At the r2SCAN level, γ-CuMoO₄ (P1̄) shows a unit cell volume of 458.6 Å³ and a number of formula units Z of 6.
According to PBEsol, BF₅Li₂ (I4₁/amd) has a unit cell volume of 323.3 Å³ and a number of atoms in the cell of 32.
According to AM05, HfNi3 (Pmmn) has a unit cell volume of 99.61 Å³ and a number of atoms in the cell of 8.
According to r2SCAN, CsMnO₄ (Pnma) has a unit cell volume (Z = 4) of 459.4 Å³.
At the r2SCAN+rVV10 level, wurtzite HgSe shows a unit cell volume (4 atoms) of 117.1 Å³.
According to r2SCAN, at 300 K with vibrations, diamond cubic Si (Fd-3m) has a unit cell volume of 162.3 Å³, a number of atoms in the cell of 8 and a volume per atom of 20.29 Å³.
According to PBE, Cs₄Pb₄Sn₅ (I4mm) has a unit cell volume of 1265 Å³ and a number of formula units Z of 2.
At the rev-vdW-DF2 level, FeS₆V₂ (C2/m) shows a unit cell volume (Z = 2) of 301.8 Å³ and a volume per atom of 16.77 Å³.